Simulation summary

With BLYP, we obtain for dimanganese silicate olivine a unit cell volume of 339.9 Å³ and a number of atoms in the cell of 28.